Q: What does r²SCAN+rVV10 give for Ba2Sb2Se5 (P21)?
A: The dNN(Sb–Se) is 2.52 angstrom and the dNN(Ba–Se) is 3.29 angstrom.